First-principles data

According to DFT-PBEsol, ordered Sn0.5Ge0.5Te2 in P-42c has a unit cell volume of 409.8 Å³ and a number of atoms in the cell of 12.

According to SevenNet-l3i5+D3(BJ) (machine-learned potential), ZnAl2GeO6 in P-3m1 has a unit cell volume of 108.0 Å³ and a number of atoms in the cell of 10.